Calculated properties

| crystal | symmetry | functional | result |
|---|---|---|---|
| BaSi4O9 | P321 | r²SCAN | occupation n_5p per Ba atom 5.9; barium 5p band centre (filled states only, valence band top at zero) -10.46 eV; occupation n_3p per Si atom 0.9; silicon 3p band centre (filled states only, valence band top at zero) -5.04 eV; occupation n_2p per O atom 5.2; oxygen 2p band centre (filled states only, valence band top at zero) -3.03 eV |
| orthorhombic C₂H₆Br₃InSe | Pnma | r²SCAN+rVV10 | occupation n_5s per In atom 1.0; indium 5s band centre (filled states only, valence band top at zero) -5.37 eV; occupation n_5p per In atom 1.5; occupation n_2p per C atom 3.4; occupation n_1s per H atom 0.7; hydrogen 1s band centre (filled states only, valence band top at zero) -5.18 eV |
| trigonal BaMnPoO₆ | P312 | r²SCAN | occupation n_5p per Ba atom 5.9; barium 5p band centre (filled states only, valence band top at zero) -10.01 eV; occupation n_3d per Mn atom 4.8; manganese 3d band centre (filled states only, valence band top at zero) -2.74 eV; occupation n_6p per Po atom 1.3; polonium 6p band centre (filled states only, valence band top at zero) -4.60 eV |
| RaAl2Sb2O7 | R32 | r²SCAN | occupation n_3p per Al atom 0.7; aluminum 3p band centre (filled states only, valence band top at zero) -3.35 eV; occupation n_5s per Sb atom 1.4; antimony 5s band centre (filled states only, valence band top at zero) -5.65 eV; occupation n_5p per Sb atom 1.6; antimony 5p band centre (filled states only, valence band top at zero) -3.00 eV |
| orthorhombic Pd₂Au | Immm | r²SCAN | occupation n_4d per Pd atom 9.3; palladium 4d band centre (filled states only, Fermi level at zero) -2.13 eV; occupation n_5d per Au atom 9.7; gold 5d band centre (filled states only, Fermi level at zero) -3.94 eV |
| trigonal YMgPt₂Zn₂ | P3̄m1 | r²SCAN | occupation n_4d per Y atom 2.2; yttrium 4d band centre (filled states only, Fermi level at zero) -2.69 eV; occupation n_5d per Pt atom 9.3; platinum 5d band centre (filled states only, Fermi level at zero) -3.38 eV; occupation n_3d per Zn atom 10; zinc 3d band centre (filled states only, Fermi level at zero) -7.45 eV |
| Sr6TiRu2O12 | C2/m | r²SCAN | occupation n_3d per Ti atom 2.0; titanium 3d band centre (filled states only, valence band top at zero) -4.71 eV; occupation n_4d per Ru atom 5.9; ruthenium 4d band centre (filled states only, valence band top at zero) -3.99 eV; occupation n_2p per O atom 5.1; oxygen 2p band centre (filled states only, valence band top at zero) -3.69 eV |
| monoclinic PdCu₂Au₂Zn₂ | C2/m | r²SCAN | occupation n_3d per Zn atom 10; zinc 3d band centre (filled states only, Fermi level at zero) -7.59 eV |
| orthorhombic BaPdSe₂ | Cmcm | r²SCAN+rVV10 | occupation n_5p per Ba atom 6.0; barium 5p band centre (filled states only, valence band top at zero) -12.96 eV; occupation n_4d per Pd atom 9.0; palladium 4d band centre (filled states only, valence band top at zero) -2.59 eV; occupation n_4p per Se atom 4.9; selenium 4p band centre (filled states only, valence band top at zero) -2.59 eV |
| tetragonal ThRu₂Si₂ | I4/mmm | r²SCAN | occupation n_3p per Si atom 2.7; silicon 3p band centre (filled states only, Fermi level at zero) -3.61 eV |
| Sn8Bi | I4/mmm | r²SCAN | occupation n_5s per Sn atom 1.7; tin 5s band centre (filled states only, Fermi level at zero) -6.54 eV; occupation n_5p per Sn atom 2.3; tin 5p band centre (filled states only, Fermi level at zero) -3.29 eV; occupation n_6s per Bi atom 1.9; bismuth 6s band centre (filled states only, Fermi level at zero) -10.85 eV |
| hexagonal ScMn₃Ge₂ | P6₃/mmc | r²SCAN | occupation n_3d per Sc atom 1.9; scandium 3d band centre (filled states only, Fermi level at zero) -2.18 eV; occupation n_3d per Mn atom 5.6; manganese 3d band centre (filled states only, Fermi level at zero) -3.27 eV; occupation n_4s per Ge atom 1.5; germanium 4s band centre (filled states only, Fermi level at zero) -9.33 eV |
| monoclinic CaGaO₂Br | C2/m | r²SCAN | occupation n_4s per Ga atom 0.5; gallium 4s band centre (filled states only, valence band top at zero) -5.24 eV; occupation n_4p per Ga atom 0.7; gallium 4p band centre (filled states only, valence band top at zero) -3.14 eV; occupation n_2p per O atom 5.1; oxygen 2p band centre (filled states only, valence band top at zero) -2.04 eV |
| tetragonal FeRh₅Ga₄ | P4/mmm | r²SCAN | occupation n_3d per Fe atom 6.4; iron 3d band centre (filled states only, Fermi level at zero) -4.02 eV; occupation n_4d per Rh atom 8.4; rhodium 4d band centre (filled states only, Fermi level at zero) -3.25 eV; occupation n_4s per Ga atom 1.0; gallium 4s band centre (filled states only, Fermi level at zero) -8.26 eV |
| TiNiPdPt | I-4m2 | r²SCAN | occupation n_3d per Ti atom 2.8; titanium 3d band centre (filled states only, Fermi level at zero) -2.51 eV; occupation n_3d per Ni atom 8.8; nickel 3d band centre (filled states only, Fermi level at zero) -1.48 eV; occupation n_4d per Pd atom 9.2; palladium 4d band centre (filled states only, Fermi level at zero) -3.47 eV |
| rhombohedral HgIn₂NpCl₆ | R3 | r²SCAN+U | occupation n_5d per Hg atom 10; mercury 5d band centre (filled states only, valence band top at zero) -4.37 eV; occupation n_5s per In atom 1.9; indium 5s band centre (filled states only, valence band top at zero) -2.06 eV; occupation n_5p per In atom 0.7; occupation n_6d per Np atom 2.1 |
| orthorhombic MgZnPdO₄ | Imma | r²SCAN | occupation n_3d per Zn atom 9.9; zinc 3d band centre (filled states only, valence band top at zero) -4.80 eV; occupation n_4d per Pd atom 7.9; palladium 4d band centre (filled states only, valence band top at zero) -3.92 eV; occupation n_2p per O atom 5.1; oxygen 2p band centre (filled states only, valence band top at zero) -3.09 eV |
| monoclinic Mg₂RhGeSi | C2/m | r²SCAN | occupation n_4d per Rh atom 8.6; rhodium 4d band centre (filled states only, Fermi level at zero) -3.23 eV; occupation n_4s per Ge atom 1.6; germanium 4s band centre (filled states only, Fermi level at zero) -8.74 eV; occupation n_4p per Ge atom 3.7; germanium 4p band centre (filled states only, Fermi level at zero) -2.95 eV |
| triclinic YPTeSe₃ | P1̄ | r²SCAN+rVV10 | occupation n_4d per Y atom 1.8; occupation n_3p per P atom 3.0; occupation n_5s per Te atom 1.8; tellurium 5s band centre (filled states only, valence band top at zero) -10.85 eV; occupation n_5p per Te atom 4.3; tellurium 5p band centre (filled states only, valence band top at zero) -2.39 eV |
| tetragonal NaInSnF₆ | P4₂nm | r²SCAN | occupation n_5s per In atom 0.4; indium 5s band centre (filled states only, valence band top at zero) -6.30 eV; occupation n_5p per In atom 0.6; indium 5p band centre (filled states only, valence band top at zero) -4.67 eV; occupation n_5s per Sn atom 1.8; tin 5s band centre (filled states only, valence band top at zero) -3.04 eV |
| monoclinic Er₂Co₃Si₅ | C2/c | r²SCAN | occupation n_5d per Er atom 2.5; erbium 5d band centre (filled states only, Fermi level at zero) -3.33 eV; occupation n_3d per Co atom 8.0; cobalt 3d band centre (filled states only, Fermi level at zero) -2.11 eV; occupation n_3p per Si atom 2.8; silicon 3p band centre (filled states only, Fermi level at zero) -4.12 eV |
| monoclinic Th₂CoNi | P2₁/m | r²SCAN | occupation n_6d per Th atom 3.0; thorium 6d band centre (filled states only, Fermi level at zero) -2.36 eV; occupation n_5f per Th atom 0.6; thorium 5f band centre (filled states only, Fermi level at zero) -1.67 eV; occupation n_3d per Co atom 7.9; cobalt 3d band centre (filled states only, Fermi level at zero) -1.76 eV |
| TlGeBrF6 | P1 | r²SCAN | occupation n_6s per Tl atom 0.9; thallium 6s band centre (filled states only, valence band top at zero) -5.20 eV; occupation n_6p per Tl atom 0.6; thallium 6p band centre (filled states only, valence band top at zero) -3.12 eV; occupation n_4s per Ge atom 0.5; germanium 4s band centre (filled states only, valence band top at zero) -7.63 eV |
| tetragonal ordered Hf₀.₅Zr₀.₅Pd | P4/mmm | r²SCAN | occupation n_5d per Hf atom 2.9; hafnium 5d band centre (filled states only, Fermi level at zero) -2.63 eV; occupation n_4d per Zr atom 2.9; zirconium 4d band centre (filled states only, Fermi level at zero) -2.53 eV; occupation n_4d per Pd atom 9.2; palladium 4d band centre (filled states only, Fermi level at zero) -3.96 eV |